{"compound": "trigonal VSi5C6", "space_group": "#156", "method": "PBEsol+DMFT", "Sommerfeld coefficient γ [mJ/(mol K²)]": 15.64}
{"compound": "cubic Ni7Mo", "space_group": "#225", "method": "PBEsol+DMFT", "Sommerfeld coefficient γ [mJ/(mol K²)]": 28.800}
{"compound": "hexagonal NiPtBa2Sb2", "space_group": "#187", "method": "PBEsol+DMFT", "Sommerfeld coefficient γ [mJ/(mol K²)]": 39.276}
{"compound": "orthorhombic ordered MnAl2.5Ga0.5", "space_group": "#58", "method": "PBEsol+DMFT", "Sommerfeld coefficient γ [mJ/(mol K²)]": 15.308}
{"compound": "tetragonal NbAsP", "space_group": "#129", "system": "constrained to the HfAsP lattice", "method": "PBEsol+DMFT", "Sommerfeld coefficient γ [mJ/(mol K²)]": 3.471}
{"compound": "tetragonal Fe3Ta2Zr", "space_group": "#123", "system": "ε_biax = +1.2% in the (001) plane", "method": "PBEsol+DMFT", "Sommerfeld coefficient γ [mJ/(mol K²)]": 38.226}
{"compound": "triclinic Ga4Ni3CoPt4", "space_group": "#2", "method": "PBEsol+DMFT", "Sommerfeld coefficient γ [mJ/(mol K²)]": 41.94}
{"compound": "tetragonal VBaN2", "space_group": "#129", "method": "PBEsol+DMFT", "Sommerfeld coefficient γ [mJ/(mol K²)]": 13.464}
{"compound": "monoclinic NiY", "space_group": "#11", "method": "PBEsol+DMFT", "Sommerfeld coefficient γ [mJ/(mol K²)]": 4.168}
{"compound": "rhombohedral Cu2Ti2C", "space_group": "#166", "method": "PBEsol+DMFT", "Sommerfeld coefficient γ [mJ/(mol K²)]": 7.465}
{"compound": "Ti3NP", "space_group": "I4/mcm", "method": "PBEsol+DMFT", "Sommerfeld coefficient γ [mJ/(mol K²)]": 7.240}
{"compound": "Nb3Zn", "space_group": "Pm-3n", "method": "PBEsol+DMFT", "Sommerfeld coefficient γ [mJ/(mol K²)]": 14.592}
{"compound": "trigonal AlNi2Si2", "space_group": "#164", "method": "PBEsol+DMFT", "Sommerfeld coefficient γ [mJ/(mol K²)]": 3.030}
{"compound": "tetragonal Mo2Ca3O7", "space_group": "#139", "system": "constrained to the Ca3Mn2O7 lattice", "method": "PBEsol+DMFT", "Sommerfeld coefficient γ [mJ/(mol K²)]": 20.74}
{"compound": "triclinic CrZr3Si4C8", "space_group": "#1", "method": "PBEsol+DMFT", "Sommerfeld coefficient γ [mJ/(mol K²)]": 19.70}
{"compound": "orthorhombic VZr3N4", "space_group": "#25", "method": "PBEsol+DMFT", "Sommerfeld coefficient γ [mJ/(mol K²)]": 13.416}
{"compound": "ReFePd", "space_group": "P3m1", "method": "PBEsol+DMFT", "remark": "not the ground state", "Sommerfeld coefficient γ [mJ/(mol K²)]": 9.132}
{"compound": "tetragonal Sn2NiPd9", "space_group": "#123", "method": "PBEsol+DMFT", "Sommerfeld coefficient γ [mJ/(mol K²)]": 28.55}
{"compound": "tetragonal Ga5FeOs4", "space_group": "#123", "system": "ε_biax = +0.8% in the (110) plane", "method": "PBEsol+DMFT", "Sommerfeld coefficient γ [mJ/(mol K²)]": 30.20}
{"compound": "tetragonal Cu2Ni12PtAl", "space_group": "#139", "method": "PBEsol+DMFT", "Sommerfeld coefficient γ [mJ/(mol K²)]": 167.5}
{"compound": "tetragonal CdTi2", "space_group": "#139", "system": "constrained to the Ti2Zn lattice", "method": "PBEsol+DMFT", "Sommerfeld coefficient γ [mJ/(mol K²)]": 8.328}
{"compound": "tetragonal SnTiZr2", "space_group": "#123", "method": "PBEsol+DMFT", "Sommerfeld coefficient γ [mJ/(mol K²)]": 11.728}
{"compound": "tetragonal Co3Ta", "space_group": "#139", "method": "PBEsol+DMFT", "Sommerfeld coefficient γ [mJ/(mol K²)]": 17.320}
{"compound": "cubic GaCr", "space_group": "#198", "method": "PBEsol+DMFT", "remark": "not the ground state", "Sommerfeld coefficient γ [mJ/(mol K²)]": 15.354}
{"compound": "δ′-NbN", "method": "PBEsol+DMFT", "Sommerfeld coefficient γ [mJ/(mol K²)]": 1.050, "lab value": "NbN (phase not stated): Sommerfeld coefficient = 2.6 mJ/(mol K²) (low-temperature specific heat)"}
{"compound": "trigonal Cu3Ag2Ru", "space_group": "#156", "method": "PBEsol+DMFT", "Sommerfeld coefficient γ [mJ/(mol K²)]": 13.746}
{"compound": "WMo2Ga", "space_group": "P42/mmc", "method": "PBEsol+DMFT", "Sommerfeld coefficient γ [mJ/(mol K²)]": 4.504}
{"compound": "tetragonal V2ZrN", "space_group": "#129", "method": "PBEsol+DMFT", "Sommerfeld coefficient γ [mJ/(mol K²)]": 10.804}
{"compound": "tetragonal CoLaC2", "space_group": "#129", "method": "PBEsol+DMFT", "Sommerfeld coefficient γ [mJ/(mol K²)]": 3.548}
{"compound": "cubic IrCr3", "space_group": "#223", "method": "PBEsol+DMFT", "Sommerfeld coefficient γ [mJ/(mol K²)]": 22.588}
{"compound": "tetragonal WNbO5", "space_group": "#129", "method": "PBEsol+DMFT", "Sommerfeld coefficient γ [mJ/(mol K²)]": 6.139}
{"compound": "cubic NiPt7", "space_group": "#225", "system": "+2% biaxial strain in (001), no Poisson relaxation", "method": "PBEsol+DMFT", "Sommerfeld coefficient γ [mJ/(mol K²)]": 32.096}